First-principles data

Within r2SCAN meta-GGA, a dilute Cu solute in Ti3TaNbC4N [Cm] is found to have a heat of solution of Cu of 2.99 eV, a heat of solution of Cu at saturation of 2.99 eV, a change of volume by one atom of Cu of 0.8 Å³ and an excess of the heat at saturation over that from the element of 0.00 eV.